Computed values

GaAl(BO3)2 in R-3, at 600 K; r²SCAN; grain-interior phonon thermal conductivity parallel to a at 100 nm grain size: 8.3 W m-1 K-1; lattice thermal conductivity κL of an individual 100 nm crystallite along the b axis: 8.3 W m-1 K-1; κL along c in a single 100 nm grain: 6.3 W m-1 K-1